r2SCAN+rVV10 run on ordered LaP0.5Sb0.5 [P4/mmm] finished: cell volume = 125.6 Å³, number of atoms in the cell = 4, volume per atom = 31.39 Å³
r²SCAN run on hollandite-type IrO2 finished: cell volume (Z = 8) = 319.9 Å³
r²SCAN run on HfAl2 [P6/mmm] finished: cell volume (3 atoms) = 52.26 Å³, volume per atom = 17.42 Å³
GGA-PBEsol run on zinc mercury sulfide ZnHgS2 [P-4m2] finished: cell volume = 88.60 Å³, number of formula units Z = 1
r²SCAN run on intermetallic La5Zn2Sn [I4/mcm] finished: cell volume (Z = 4) = 991.4 Å³, volume per atom = 30.98 Å³
PET-MAD-S 1.6 (machine-learned potential) run on intermetallic Ag2Pb [Fm-3m] finished: cell volume (12 atoms) = 299.1 Å³
HSE run on magnesium mercury telluride MgHgTe2 [P-4m2] finished: cell volume = 138.1 Å³, number of formula units Z = 1
r2SCAN+rVV10 run on silver indium sulfide AgInS2 [P-4m2] finished: cell volume = 96.72 Å³, number of formula units Z = 1, volume per atom = 24.18 Å³
r2SCAN+rVV10 run on calcium zinc arsenide CaZn2As2 [P-3m1] finished: cell volume (Z = 1) = 102.7 Å³, volume per atom = 20.53 Å³
r2SCAN+D3(BJ) run on intermetallic MgTi2Au3 [P4/mmm] finished: cell volume = 100.7 Å³, number of atoms in the cell = 6
GGA-PBEsol run on Ga3As2Sb [P3m1] finished: cell volume = 295.5 Å³, number of formula units Z = 2
r²SCAN run on rubidium potassium protactinium oxide RbKPaO4 [I4mm] finished: cell volume = 267.5 Å³, number of formula units Z = 2
r²SCAN run on Fe3Ni4 [I4/mmm] finished: cell volume = 156.7 Å³, number of atoms in the cell = 14
WC run on ordered SrGa1.5Al2.5 [P-4m2] finished: cell volume (10 atoms) = 213.5 Å³
PET-OMat-S (machine-learned potential) run on strontium cobalt vanadium oxide Sr2CoVO6 [P4/mmm] finished: cell volume (10 atoms) = 118.3 Å³
SevenNet-l3i5 (machine-learned potential) run on Ge3As4 [P31c] finished: cell volume = 707.6 Å³, number of formula units Z = 4
r2SCAN+rVV10 run on AlZnSbS [R3m] finished: cell volume (hexagonal axes, Z = 3) = 292.6 Å³, volume per atom = 24.38 Å³
MACE-MPA-0 (machine-learned potential) run on CuPb2TeO6 [Fm-3m] (remark: doubtful: it relaxed to a cell whose proportions differ from the given one's by over 8%) finished: cell volume (40 atoms) = 544.1 Å³
GGA-PBEsol run on TiCs2Cl4Br2 [C2/m] finished: cell volume (18 atoms) = 545.7 Å³
r²SCAN run on intermetallic Zr2Ag2In3Sn [Fmmm] finished: cell volume (Z = 4) = 666.4 Å³, volume per atom = 20.82 Å³
GGA-PBEsol run on intermetallic MnCoPtNi [Imma] finished: cell volume = 192.4 Å³, number of formula units Z = 4, volume per atom = 12.02 Å³
PET-OMat-S (machine-learned potential) run on lithium lead nitride LiPbN [P42/mmc] finished: cell volume = 105.0 Å³, number of atoms in the cell = 6, volume per atom = 17.50 Å³
GGA-PBEsol run on LuAl2Ga2N5 [R3m] finished: cell volume (hexagonal axes, 30 atoms) = 357.8 Å³, volume per atom = 11.93 Å³
GGA-PBE run on gallium phosphide GaP [R-3m] finished: cell volume (hexagonal axes) = 251.9 Å³, number of formula units Z = 6